Computed values

Mg$_2$Sn$_2$As$_3$P (C2) by r2SCAN+rVV10 -> mean atoms-in-molecules (AIM) charge on Mg 1.60 e, mean atoms-in-molecules (AIM) charge on Sn 0.90 e, mean atoms-in-molecules (AIM) charge on As -1.22 e, mean atoms-in-molecules (AIM) charge on P -1.35 e
Nb3SBr3Cl4 (P3m1) by r2SCAN+rVV10 shifted to the HSE06 gap -> calculated energy difference ΔE (absorption onset minus band gap) 0.00 eV, direct absorption edge (α = 10 μm⁻¹) 1.91 eV, photovoltaic efficiency limit of a 0.5 μm film from direct optical transitions 30.0 %
Sc$_2$SiS (R$\bar{3}$m) by r2SCAN -> formation energy from the elements -1.42 eV atom⁻¹
orthorhombic K$_2$Se$_3$ (110)/trigonal AgScSe$_2$ (10$\bar{1}$0) by r2SCAN+rVV10 with HSE06 band edges -> VBO (film − the substrate) -0.877 eV, CBO (film − the substrate) -0.744 eV